PBE0 gives CrF₃ (#167) a formation energy of -3.06 eV atom⁻¹. Experiment gives CrF3 (R-3c) a formation enthalpy of -1159 kJ/mol (hexagonal, 298 K).